Computed values

Task: estimate the HSE06 hybrid DFT result for monoclinic KGeI₃ (Cc).
Answer: computed band gap 2.53 eV

Q: What does HSE06 hybrid DFT give for Ho2S3 (R-3c) (remark: 4f levels left out)?
A: The computed direct gap Eg^dir is 3.66 eV.
In experiments on Ho2S3 (monoclinic, P21/m), the band gap is 2.58 eV.

Task: estimate the r2SCAN meta-GGA result for monoclinic CsTaTe₂ (P2₁/m).
Answer: ρ_calc 7.41 g/cm3, E_coh per atom 3.92 eV/atom and DOS(EF) 0.289 per eV per atom

Task: estimate the PET-MAD-S 1.6+D3(BJ) (machine-learned potential) result for a sheet of beta-InSe (P63/mmc) (1 layer).
Answer: energy of cleavage 0.30 J/m2

Task: estimate the an optimally tuned hybrid (PBE-based, with a spin-orbit correction) result for trigonal CaMgZnAs₂ (P3m1).
Answer: computed band gap indirectness (E_dir − Eg) from the optimally tuned hybrid 0.00 eV

Q: What does DFT-LDA give for tetragonal NaGaSeTe (P4mm)?
A: The mean atomic volume is 23.1 Å³ per atom.

Task: estimate the r2SCAN+rVV10 result for ilmenite-type KSbO₃.
Answer: E_form -1.83 eV/atom

Task: estimate the MACE-MPA-0 (machine-learned potential) result for W2Ta (P-3m1).
Answer: mean atomic volume 16.7 Å³ per atom